We ran optB86b-vdW on NbMn2 [P63/mmc] and found that its unit cell volume is 155.4 Å³ and its number of atoms in the cell is 12.